crystal, space group, system, functional, result
B1 yttrium(III) nitride, -, interstitial Li atom, r²SCAN with HSE06 band edges, (+1/0) donor level above the valence band 1.10 eV; (+1/0) donor level below the conduction band 0.00 eV
PaTcH5, "Immm, orthorhombic", -, r2SCAN, Pa 6d projected DOS at the Fermi level (states/eV per Pa atom) 0.093; Pa 5f projected DOS at the Fermi level (states/eV per Pa atom) 1.03; Tc 4d projected DOS at the Fermi level (states/eV per Tc atom) 0.16; H 1s projected DOS at the Fermi level (states/eV per H atom) 0.007
BiI3-type iron trichloride, -, -, r²SCAN+U+rVV10, phonon contribution to the Helmholtz free energy (T = 50 K) 34 meV atom⁻¹; phonon contribution to the Helmholtz free energy (T = 100 K) 31 meV atom⁻¹; phonon contribution to the Helmholtz free energy (T = 200 K) 13 meV atom⁻¹; phonon contribution to the Helmholtz free energy (T = 298 K) -15 meV atom⁻¹; phonon contribution to the Helmholtz free energy (T = 600 K) -143 meV atom⁻¹; phonon contribution to the Helmholtz free energy (T = 1000 K) -373 meV atom⁻¹
Ag3PSe4, "Pmn2_1, orthorhombic", -0.8% equibiaxial strain in (100), r2SCAN, d_max from Ag to its first coordination shell 3.297 angstrom; strain perpendicular to the (100) plane 0.804 %
Fe5Ir, "Cmmm, orthorhombic", -, r²SCAN + spin-orbit coupling, spin magnetization 2.31 T
LiSrTlCl6, "P312, trigonal", -, HSE06, theoretical bandgap 3.1 eV
RhSb3, Im-3, -, r2SCAN, theoretical bandgap 0.0 eV
C10H13CuN3O6, "P-1, triclinic", -, r²SCAN+rVV10, hole effective mass at 14° from the normal to the bc plane 23 m₀